Calculated properties

According to r2SCAN+rVV10, a cubic NiSi2(110)/orthorhombic Ca2Ga2O5(010) stack has a closest atomic contact across the interface of 1.69 Å and an interface dipole potential of 0.396 eV.
At the r2SCAN+rVV10 level, P63/mmc WB2(0001) on R-3 MgTiO3(0001) shows a closest atomic contact across the interface of 2.11 Å and an interface dipole potential of 2.82 eV.
At the r2SCAN+rVV10 level, a trigonal BaMg2Sb2(0001)/trigonal SiO2(10-11) stack, fit 3 shows a closest atomic contact across the interface of 1.83 Å.
At the r2SCAN+rVV10 level, a hexagonal Ti(0001)/SiO2(101) (I-42d) stack shows a closest atomic contact across the interface of 2.08 Å.